Task: estimate the r2SCAN + spin-orbit coupling result for ZrCo4As2 (P42/mnm).
Answer: Co orbital magnetic moment (spin quantization axis along c) 0.066 μB and orbital magnetic moment of cobalt with spins along [110] 0.061 μB

Q: What does r2SCAN give for orthorhombic Al3 Ca4 Cu1 (Pmm2, no. 25)?
A: The shear modulus is 20.4 GPa, the elastic modulus (E) is 51.1 GPa, the negative ratio of transverse to axial strain is 0.25, the density ρ is 2.34 g/cm³, the bulk modulus under hydrostatic loading is 32.1 GPa and the universal anisotropy factor A$_U$ is 1.7.

Q: What does r2SCAN + spin-orbit coupling give for electrons in Zn2SeS (R3m)?
A: The thermoelectric power at 900 K and a carrier density of 1e+18 cm⁻³ is -412 uV/K, the thermoelectric power at 900 K and a carrier density of 1e+19 cm⁻³ is -223 uV/K and the thermoelectric power at 900 K and a carrier density of 1e+20 cm⁻³ is -80 uV/K.

Task: estimate the the study of doping limits (r2SCAN, against HSE06's band edges) result for rhombohedral Rb1 Se1 Te1 Y1 (R3m, no. 160).
Answer: Fermi-level limit for hole doping, measured upward from the top of the valence band -0.39 eV, n-type dopability limit below the conduction-band minimum (CBM) -0.70 eV and larger of the n-type and p-type doping limits -0.39 eV

Q: What does r2SCAN+U give for Ba2ZrVO6 (I4/mmm)?
A: The calculated minimum direct energy gap is 0.80 eV.

Q: What does r2SCAN + spin-orbit coupling give for skutterudite iridium triarsenide (remark: The undoped crystal's own electrons and holes change the coefficient by 10 μV/K or more up to 10¹⁸ per cm³ at 600 K and up to 10¹⁸ at 900 K, and the second set's often at heavier doping and lower temperature too. Those values hang on the gap, and on giving electrons and holes the same relaxation time. r2SCAN usually makes a gap too narrow. HSE06 gives these bands a gap of 0.78 eV)?
A: The relaxation-time-normalized electrical conductivity of the undoped crystal at 300 K is 0.00064 ×10¹⁸ per Ω m s, the relaxation-time-normalized electrical conductivity of the undoped crystal at 600 K is 0.11 ×10¹⁸ per Ω m s and the relaxation-time-normalized electrical conductivity of the undoped crystal at 900 K is 0.69 ×10¹⁸ per Ω m s.

Task: estimate the r2SCAN+rVV10 result for monoclinic Ag1 Au1 Br2 (C2/m, no. 12).
Answer: electron effective mass m* 0.48 m_e

Task: estimate the r2SCAN+rVV10 result for monoclinic Pd1 Sb2 Sr2(20$\bar{1}$) (C2/m, no. 12) (top layer Sb, then Sr).
Answer: outward relaxation of surface Sb atoms relative to the slab center 0.05 Å

Q: What does r2SCAN+rVV10 give for triclinic Br2 S1 Se1 Zr1 (P$\bar{1}$, no. 2)?
A: The mean atomic volume is 27.3 Å³ per atom.

Task: estimate the r2SCAN+rVV10 result for monoclinic C$_9$H$_{21}$Bi (Pc, no. 7).
Answer: B/G ratio 1.88, longitudinal sound velocity v$_L$ 2.76 km/s, transverse elastic wave velocity v$_t$ 1.54 km/s, average sound speed v$_{avg}$ 1.71 km/s, θ$_{Debye}$ 248 K and amorphous limit of the lattice thermal conductivity 0.77 W/(m K)

Q: What does PBEsol give for BaCu2P2 (I4/mmm) (remark: without LO-TO splitting)?
A: The highest optical phonon frequency at Γ is 291 1/cm.

Task: estimate the r2SCAN result for monoclinic B2 Li1 O6 Sb1 (P2$_1$/c, no. 14).
Answer: electron effective mass m* 1.30 m_e

Q: What does r2SCAN give for tetragonal Pd2 Rh5 Ru1 (I4/mmm, no. 139)?
A: The bare conduction-electron plasma energy E$_p$ is 6.46 eV, the minimum unscreened ħω_p over polarizations is 5.57 eV, the lowest plasmon excitation energy is 8.80 eV, the plasmonic quality factor −ε$_1$/ε$_2$ at 633 nm is 1.1, the absorptance averaged over the solar spectrum in the opaque limit is 17 % and the daylight transmission at 10 nm thickness is 11 %.

Task: estimate the r2SCAN+rVV10 result for the I4/m Nb$_5$Se$_4$(110)/Ia$\bar{3}$ In$_2$O$_3$(110) interface.
Answer: shortest interfacial contact distance 2.10 Å and interface dipole potential step ΔV -0.59 eV

Q: What does r2SCAN give for monoclinic O4 Rb1 Sc1 Si1 (P2$_1$/m, no. 11)?
A: The Si–O nearest-neighbor distance is 1.62 Å, the Sc–O nearest-neighbor distance is 2.06 Å and the Rb–O nearest-neighbor distance is 2.68 Å.

Task: estimate the r2SCAN result for CuCdGaS3 (Cm) (-3% biaxial strain in the (001) plane).
Answer: minimum optical phonon frequency ω$_{min}$ at the Γ point (imaginary modes negative) 53.72 1/cm